Calculations on Ca3YLu2Ir6 (space group Cmmm, no. 65) with HSE12 yield a unit cell volume (24 atoms) of 461.1 Å³ and a volume per atom of 19.21 Å³. Calculations on C20H26CdN4O12S2 (space group P-1, no. 2) with r²SCAN+rVV10 yield a unit cell volume of 593.5 Å³ and a number of atoms in the cell of 65. Calculations on KCdBi (space group P4/nmm) with DFT (r2SCAN) yield a unit cell volume of 204.0 Å³, a number of formula units Z of 2 and a volume per atom of 34.01 Å³. With DFT (r2SCAN), we obtain for La2PdCu3Sn4 (space group P-4m2, no. 115) a unit cell volume of 218.3 Å³, a number of atoms in the cell of 10 and a volume per atom of 21.83 Å³. With r²SCAN+U+rVV10, we obtain for ScCrF5 (space group P-1, no. 2) a unit cell volume of 98.56 Å³ and a number of formula units Z of 1. Calculations on ScZrSb2 (space group I4_1/amd, no. 141) with r²SCAN+rVV10 yield a unit cell volume of 396.8 Å³ and a number of atoms in the cell of 16. With MACE-MPA-0+D3(BJ) (machine-learned potential), we obtain for Ba2ZrHfO6 (space group P4/mmm) a unit cell volume of 149.0 Å³ and a number of formula units Z of 1. With MACE-MPA-0 (machine-learned potential), we obtain for Cd3Hg3S4Se2 (space group P3m1, no. 156) a unit cell volume of 335.5 Å³, a number of formula units Z of 1 and a volume per atom of 27.96 Å³. With DFT (r2SCAN), we obtain for Mg3Y4Al (space group P4/mmm, no. 123) a unit cell volume of 212.5 Å³ and a number of formula units Z of 1. Calculations on Ti2WNi (space group P4/mmm, no. 123) with DFT (PBEsol) yield a unit cell volume of 57.54 Å³ and a number of formula units Z of 1. Calculations on C4H4BI3N2 (space group P-1) with rVV10 yield a unit cell volume (Z = 2) of 473.2 Å³. With BLYP, we obtain for rock salt VN (space group Fm-3m, no. 225) a unit cell volume (Z = 4) of 72.96 Å³. With PBE+U, we obtain for Ti2GeO (space group Cmmm) a unit cell volume (8 atoms) of 117.5 Å³. Calculations on CdSnAs2 (space group P-4m2, no. 115) with MS-PBEl yield a unit cell volume of 115.0 Å³, a number of atoms in the cell of 4 and a volume per atom of 28.76 Å³. With DFT (r2SCAN), we obtain for TiO2 (space group P2/m, no. 10) a unit cell volume of 320.7 Å³ and a number of atoms in the cell of 30. Calculations on ZrHf3Si2Ge2 (space group Pm) with DFT (PBEsol) yield a unit cell volume of 138.4 Å³ and a number of formula units Z of 1. With DFT (PBEsol), we obtain for InNiVBr6 (space group P312, no. 149) (remark: not the ground state) a unit cell volume (Z = 1) of 245.7 Å³ and a volume per atom of 27.30 Å³. Calculations on FeCo4Si2 (space group R-3m, no. 166) with PET-OMat-S (machine-learned potential) yield a unit cell volume (hexagonal axes, Z = 3) of 243.6 Å³ and a volume per atom of 11.60 Å³. Calculations on SrCuZn (space group Pnma, no. 62) with DFT (r2SCAN) yield a unit cell volume of 265.6 Å³ and a number of atoms in the cell of 12. Calculations on antiperovskite Co3MgC with MACE-MPA-0 (machine-learned potential) yield a unit cell volume of 53.62 Å³ and a number of atoms in the cell of 5. With DFT (r2SCAN), we obtain for BaIr2B2 (space group I4/mmm) a unit cell volume of 177.7 Å³ and a number of atoms in the cell of 10. Calculations on Ca2VO3 (space group Immm) with PET-OMat-S (machine-learned potential) yield a unit cell volume of 154.4 Å³ and a number of atoms in the cell of 12. With AM05, we obtain for Ta2V3CN4 (space group P3m1, no. 156) a unit cell volume (10 atoms) of 94.56 Å³. With DFT (PBEsol), we obtain for BaAg2 (space group P6/mmm, no. 191) a unit cell volume of 84.79 Å³ and a number of formula units Z of 1. With DFT (LDA), we obtain for ordered In0.75Ga0.25P (space group P-43m, no. 215) a unit cell volume of 187.4 Å³ and a number of atoms in the cell of 8. Calculations on Pd5Pb (space group R-3m) with DFT (r2SCAN) yield a unit cell volume (hexagonal axes, Z = 12) of 1166 Å³. Calculations on SrIr2BeB (space group Fdd2, no. 43) with DFT (r2SCAN) yield a unit cell volume of 645.2 Å³ and a number of atoms in the cell of 40. With r²SCAN+rVV10, we obtain for C28H30MnN4O8 (space group P-1, no. 2) a unit cell volume (Z = 1) of 650.4 Å³. With rVV10, we obtain for MoSn4S10 (space group C2/m, no. 12) a unit cell volume (30 atoms) of 685.6 Å³ and a volume per atom of 22.85 Å³. With DFT (r2SCAN), we obtain for LaPt5Sn2 (space group Immm, no. 71) a unit cell volume of 319.4 Å³ and a number of formula units Z of 2. Calculations on PbTiO2Te (space group I4mm, no. 107) with DFT (PBE) yield a unit cell volume (Z = 2) of 183.2 Å³. With DFT (r2SCAN), we obtain for Cr2Co3Ir3 (space group Amm2, no. 38) a unit cell volume (Z = 2) of 204.5 Å³.